Calculated properties

When amorphous 51Al2O3–33La2O3–16Ta2O5 (mol%) is calculated with r2SCAN+rVV10 (remark: a learned potential made the glass), the high-frequency dielectric constant is 3.56 and the static dielectric constant ε_0 is 15.6.
We ran PBEsol+DMFT on PdCoO2 delafossite (+1.5% uniaxial strain along [0001], other dimensions held) and found that its largest long-lived d-shell local moment in the paramagnetic state is 0.065 μB, its max. instantaneous d moment is 1.040 μB and its quasiparticle mass renormalization is 1.250.
We ran r²SCAN on CuPdSe4 (P2/c) and found that its copper electric field gradient (V_zz) is -0.96 ×10²¹ V/m², its asymmetry parameter η of the Cu EFG tensor is 0.78, its size of the Cu NMR quadrupolar coupling C_Q is 5.09 MHz and its highest nuclear quadrupole resonance frequency of copper is 2.79 MHz.
We ran r²SCAN on ordered Zr0.5Ti1.5Ge (I4mm) and found that its DOS within ~0.2 eV of E_F is 0.956 states/eV per atom.
We ran r2SCAN+rVV10 with HSE06 band edges on a missing barium atom in Ba3S4I2 (C2/c) (site 4e at 0 0.18 0.25) (remark: further charges may be stable) and found that its donor level (1+/0) above E_v is 0.37 eV, its donor level (1+/0) below E_c is 2.88 eV, its acceptor level (0/1-) above E_v is 0.75 eV, its acceptor level (0/1-) below E_c is 2.51 eV, its double acceptor level (1-/2-) above E_v is 1.20 eV and its double acceptor level (1-/2-) below E_c is 2.05 eV.
When SrIrGe (P63/mmc) is calculated with r²SCAN, the size of the Ge NMR quadrupolar coupling C_Q is 58.0 MHz and the highest nuclear quadrupole resonance frequency of germanium is 9.67 MHz.
When Ba2Ca2Sb2O (I4/mmm) is calculated with r2SCAN+rVV10, the F_vib(50 K) is 25 meV per atom, the F_vib(100 K) is 20 meV per atom, the F_vib(200 K) is -3 meV per atom, the F_vib(298 K) is -38 meV per atom, the F_vib(600 K) is -188 meV per atom and the F_vib(1000 K) is -447 meV per atom.
We ran r²SCAN on MgAg4 (Immm) and found that its L* value is 94, its colour parameter a* is 0.00, its CIE 1976 b* coordinate is 6 and its CIE 1976 a,b chroma is 6.
We ran r²SCAN on BiCuO3 (Pnma) and found that its modulus of rigidity is 34.3 GPa, its Young's modulus (Y) is 81.9 GPa, its Poisson coefficient is 0.19, its density ρ is 7.38 g/cc, its incompressibility K is 42.9 GPa and its universal anisotropy index (5G_V/G_R + K_V/K_R − 6) is 1.9.
When SrCaMgSbAs (Cmc21) is calculated with r2SCAN+rVV10, the hole effective mass along [010] is 0.31 m₀, the hole effective mass along the a axis is 0.86 m₀ and the m_h* along c is 1.1 m₀.
When Rb3Pb2CeS6 (C2/m) is calculated with r2SCAN+rVV10, the ε_2^inter(3 eV) is 1.6 and the ε_2^inter(5 eV) is 8.5.
We ran LDA on Mn2ZnAs2 (P-3m1) (remark: it relaxed far from the starting structure) and found that its ΔH_f is 0.16 eV/atom.
We ran r2SCAN+rVV10 on RbSrBr2Cl (Cmcm) and found that its average electron effective mass is 0.42 m₀.
We ran r2SCAN+rVV10 on Ca4AsCl5 (C2/m) and found that its energy above hull (E_hull) is 21 meV per atom, its energy of cohesion is 4.32 eV/atom and its density ρ is 2.50 g/cc.
We ran HSE on S substituting for Te (site 2 of 7) in MgCd3Hg3Te7 (Cm) (1 in 21) and found that its calculated maximum gap around the Fermi energy is 0.642 eV and its calculated gap between the highest occupied and lowest unoccupied levels is 0.642 eV.
We ran r²SCAN on Sr3Y(BO3)3 (R-3) and found that its 4d orbital population per Y atom (occupied states) is 1.2, its occupied Y 4d band center relative to the valence band maximum is -3.14 eV, its 2p orbital population per B atom (occupied states) is 1.0, its occupied B 2p band center relative to the valence band maximum is -4.01 eV, its 2p orbital population per O atom (occupied states) is 5.0 and its occupied O 2p band center relative to the valence band maximum is -2.32 eV.